Calculated properties

r²SCAN shifted to the HSE06 gap predicts that BaFe2S3 (space group Pm) has a static refractive index n(0) of 2.64, an electronic contribution to the dielectric constant of 6.97, a RI at 589 nm of 3.47, a Δn(λ → ∞) of 0.400, a birefringence (λ = 589 nm) of 1.066 and a photon energy at which the direct absorption coefficient reaches 1 μm⁻¹ of 2.15 eV.

r²SCAN+rVV10 shifted to the HSE06 gap gives Rb2PbSnBi2 (space group P3m1) a static refractive index n(0) of 3.93, an electronic contribution to the dielectric constant of 15.4, a RI at 589 nm of 3.83, a Δn(λ → ∞) of 0.623, a birefringence (λ = 589 nm) of 1.228 and a photon energy at which the direct absorption coefficient reaches 1 μm⁻¹ of 0.37 eV.